DFT results

| crystal | space group | functional | fastest magnon speed [km/s] | slowest magnon speed [km/s] |
|---|---|---|---|---|
| Eu2ZnVO2Se2 | P3m1 | r2SCAN+U | 1.7 | 0.68 |